First-principles data

r²SCAN gives ErCoB in P4/nmm a ρ of 8.65 g cm⁻³, an energy above the convex hull of competing phases of -9 meV/atom and a density of states at the Fermi level of 0.39 per eV per atom.
r²SCAN+rVV10 gives cubic BaO(100) with an orthorhombic LaAsTe(001) overlayer an ideal work of separation of 0.98 J/m^2, a shortest film–substrate distance of 2.13 angstrom and an interface dipole of 2.26 eV.
GGA-PBEsol predicts that orthorhombic TaMoPt4 in Pmmm has a formation energy per atom of -0.6 eV atom⁻¹.
r²SCAN + spin-orbit coupling predicts that half-Heusler FeZrTe has a valence-band spin splitting of 0.00 meV and a spin-orbit-induced spin splitting in the conduction band of 0.00 meV.
r²SCAN+rVV10 predicts that triclinic Cs2Li2SiSe4 in P-1 has a valence-band separation E_v1 − E_v2 of 0.05 eV.
r²SCAN predicts that tetragonal Nb5WSb2 in P4_2/nnm has a total magnetic moment per atom of 0.0 μB per atom.
r²SCAN gives starovaite (KCu5V3O13) a V–O nearest-neighbor distance of 1.66 angstrom, a Cu–O nearest-neighbor distance of 1.87 angstrom and a K–O nearest-neighbor distance of 2.75 angstrom.
r²SCAN+rVV10 gives YRhGaSb3 in Cmcm a total magnetic moment per atom of 0.0 μB per atom.
r²SCAN gives trigonal ordered ZnSe0.5S0.5 in P3m1 a dν/dP of the highest-wavenumber mode of 6.6 cm-1/GPa, a mode gamma of the highest-energy phonon of 1.54, a min. Grüneisen γ (modes ≥ 50 cm-1) of -1.2 and a B of 71 GPa.
r²SCAN predicts that tetragonal MgSn4 in I4/mmm has an unscreened Drude plasma energy of 5.56 eV, a lowest principal unscreened plasma frequency of 3.13 eV, an energy of the lowest-lying plasmon of 12.77 eV, an absorptance averaged over the solar spectrum in the opaque limit of 38 %, a visible light transmittance of a 10 nm film of 17 % and a width of the energy range where the principal components of Re ε differ in sign of 0.10 eV.
r²SCAN+rVV10 shifted to the HSE06 gap predicts that rhombohedral C6H12PN3S in R3m has a refractive index at 589 nm (E ⊥ c) of 1.73 and a n (E ∥ c, λ = 589 nm) of 1.94.
the study of adsorption in the RPA (on RPBE's orbitals and r²SCAN's structures) gives zincblende GaP(110) in F-43m (sites: 1) a ΔE_ads of CO at the RPA level of -0.24 eV.
r²SCAN+rVV10 predicts that triclinic C12H9BrN2 in P-1 has a V_zz(Br) of 4.90 ×10²¹ V/m², a (V_xx − V_yy)/V_zz at the Br site of 0.22, a Br quadrupolar coupling magnitude of 36.6 MHz and a highest ν_NQR(Br) of 18.4 MHz.
r²SCAN+rVV10 predicts that monoclinic Cs2RbUBr8 in P2/m has a m_h* (⊥ ab plane) of 2.0 m_e and an effective hole mass parallel to a of 10 m_e.
r²SCAN + spin-orbit coupling predicts that trigonal Cs3ScTa2O8 in P-3m1 has a r2SCAN-calculated gap including spin-orbit effects of 4.87 eV.
r²SCAN predicts that trigonal Rb2MgFeH6 in P-3m1 (at 300 K) has a median group velocity of heat-carrying phonons along the direction of lowest thermal conductivity of 1.5 km s⁻¹ and a median relaxation time τ of the heat carriers in the most thermally resistive direction of 13 ps.
r²SCAN predicts that tetragonal LuTaOs4Sn2 in P4/mmm has a calculated band gap of 0.0 eV.
r²SCAN gives the inner-shell 4f electrons of Ta atoms in C40 TaSi2 (reference: tantalum, in space group 229) a core-level binding energy referenced to the Fermi level of 22.42 eV, a core-level shift (CLS) of 0.82 eV, an initial-state contribution to the core-level shift of 0.68 eV and a final-state relaxation component of ΔBE of 0.14 eV.
GFN1-xTB (tight binding) gives rhombohedral GaAl3BAs5 in R3m a lowest zone-center optical phonon frequency (negative if imaginary) of 29.61 cm^-1.
r²SCAN+rVV10 predicts that triclinic C17H16ClN3O2 in P-1 has an effective hole mass 4° away from the [01−1] direction of 4.1 m_e and a m_h at 6° to [100] of 9.9 m_e.
GGA-PBEsol predicts that trigonal SrCa2Se3 in P-3m1 (remark: doubtful: it relaxed to a cell whose proportions differ from the given one's by over 8%) has a highest Γ-point phonon frequency of the simulation cell of 250.1 cm^-1.
r²SCAN+rVV10 predicts that monoclinic C12H14Cl2N2Sn in P2_1/c has a valence-band separation E_v1 − E_v2 of 0.00 eV.
r²SCAN+rVV10 predicts that monoclinic RbCl5 in Cm has an energy above the hull (EAH) of 35 meV/atom, a cohesive energy (E_coh) of 2.13 eV atom⁻¹ and a ρ of 2.40 g cm⁻³.
r²SCAN+rVV10 with HSE06 band edges gives the point defect Mg_Al in rhombohedral CdAlSbTe in R3m a (0/-) CTL above the VBM of 0.05 eV and a (0/-) CTL below the CBM of 1.73 eV.